Calculated properties

At the optB88-vdW level, a neutral interstitial nitrogen atom in tetragonal Pt₄Cu₃Sn (#139) (32-atom cell, from the pure elements) (remark: doubtful: it includes the strain energy of another functional's geometry) shows a defect formation energy of 3.1 eV. At the r²SCAN level, Hf2TaCN2 (I4/mmm) shows a volume of 11 Å³ per atom. According to r2SCAN with HSE06 band edges, antisite sodium on the calcium sublattice in monoclinic NaCa₂IO₆ (#14) (remark: further charges may be stable) has a unpaired electrons (charge 0) of 1 and a unpaired electrons (charge -1) of 0.00. According to HSE, rhombohedral Ta₂Fe₃Ni (#166) has a net moment of 1.3 μB per atom. According to r²SCAN, interstitial gallium diffusion in rock-salt MgO (singly positive) has a migration barrier (in all three dimensions) of 1.34 eV. According to r2SCAN + spin-orbit coupling, negative charge carriers (e⁻) in monoclinic AuPO₄ (#15) (remark: The electrons are so heavy that they may hop rather than move in bands, which the calculation assumes) has a highest power factor over relaxation time (300 K) of 11 ×10¹⁰ W/(m K² s), a highest power factor over relaxation time (600 K) of 17 ×10¹⁰ W/(m K² s) and a highest power factor over relaxation time (900 K) of 18 ×10¹⁰ W/(m K² s). At the rev-vdW-DF2 level, Fe2Au3Ge (P63/mmc) shows a calculated band gap of 0.0 eV. At the r²SCAN level, rhombohedral Sc₂Rh₄GaSn (#166) shows a mean Bader charge (Sc) of 1.58 e, a mean Bader charge (Rh) of -0.97 e, a mean Bader charge (Ga) of 0.32 e and a mean Bader charge (Sn) of 0.39 e.